First-principles data

Formula  Symmetry  System  Theory  Remark  Maximum PF/τ at 300 K [×10¹⁰ W/(m K² s)]  Maximum PF/τ at 600 K [×10¹⁰ W/(m K² s)]  Maximum PF/τ at 900 K [×10¹⁰ W/(m K² s)]
SbSe  #44  electron carriers  r²SCAN + spin-orbit coupling  The undoped crystal's own electrons and holes change the coefficient by 10 μV/K or more up to 10¹⁹ per cm³ at 300 K, up to 10²⁰ at 600 K and up to 10²⁰ at 900 K, and the second set's often at heavier doping and lower temperature too. Those values, of which some even have their sign reversed, hang on the overlap, and on giving electrons and holes the same relaxation time. r2SCAN can close a real gap. HSE06 gives these bands a gap of 0.02 eV  22  61  98